Calculated properties

At the DFT-r2SCAN level, hexagonal Mg2Ni3Ga in P6_3/mmc, #194 shows a unscreened plasma energy of free electrons of 4.85 eV, a least unscreened plasma energy over polarisations of 3.54 eV, a lowest plasmon of 14.61 eV, a plasmonic quality −ε1/ε2 at 633 nm of 0.63, a sunlight absorbed by an opaque piece of 35 % and a daylight through a 10 nm film of 33 %. At the DFT-r2SCAN level, cubic AgAuSb in F-43m, #216 shows a unscreened plasma energy of free electrons of 6.15 eV, a lowest plasmon of 11.70 eV, a plasmonic quality −ε1/ε2 at 633 nm of 0.22, a sunlight absorbed by an opaque piece of 41 %, a daylight through a 10 nm film of 43 % and a mean interband ε2 from 800 to 2500 nm of 13.